Compound; Space group; Functional; Result
Co3Mn4O14; Cc, #9; r2SCAN+U+rVV10; "interlayer sliding barrier 0.16 meV/Å²; interlayer sliding barrier (at the harder gap if there are two) 0.16 meV/Å²"
ScGaS3; P31c; r2SCAN+rVV10; interlayer sliding barrier 0.44 meV/Å²
Ta3Te2; I4/mmm, #139; r2SCAN+rVV10; "interlayer sliding barrier 3.51 meV/Å²; interlayer sliding barrier (at the harder gap if there are two) 3.51 meV/Å²"
Bi2Se; P-3m1; rev-vdW-DF2; "interlayer sliding barrier 6.12 meV/Å²; interlayer sliding barrier (at the harder gap if there are two) 6.12 meV/Å²"
TaHS2; P3m1, #156; r2SCAN+rVV10; "interlayer sliding barrier 2.49 meV/Å²; interlayer sliding barrier (at the harder gap if there are two) 2.49 meV/Å²"
CuCrP2Te6; C2; r2SCAN+rVV10; "interlayer sliding barrier 1.51 meV/Å²; interlayer sliding barrier (at the harder gap if there are two) 1.51 meV/Å²"
GdTe3 (gadolinium tritelluride); Cmcm, #63; r2SCAN+rVV10; "interlayer sliding barrier 3.99 meV/Å²; interlayer sliding barrier (at the harder gap if there are two) 3.99 meV/Å²"
MoS5; Cmcm, #63; rev-vdW-DF2; "interlayer sliding barrier 3.84 meV/Å²; interlayer sliding barrier (at the harder gap if there are two) 3.84 meV/Å²"
α-germanium monosulfide; -; r2SCAN+D4; "interlayer sliding barrier 7.50 meV/Å²; interlayer sliding barrier (at the harder gap if there are two) 7.50 meV/Å²"
CrCl2 (chromium(II) chloride); C2/m, #12; r2SCAN+U+rVV10; interlayer sliding barrier 0.92 meV/Å²
GeV2F12; R-3, #148; r2SCAN+U+rVV10; interlayer sliding barrier 1.39 meV/Å²
TiTaS4; Pmc21, #26; rev-vdW-DF2; "interlayer sliding barrier 1.26 meV/Å²; interlayer sliding barrier (at the harder gap if there are two) 1.26 meV/Å²"